Computed values

MgTe with 25% CdTe, doped with 10^17.5 cm⁻³ Cu and 10^16.3 cm⁻³ In, grown at 900 °C with anion share 0.8
functional: VASP (PBEsol)
decimal logarithm of the solubility in atoms per cubic centimetre: 19.42
chemical-potential supersaturation: -0.631 eV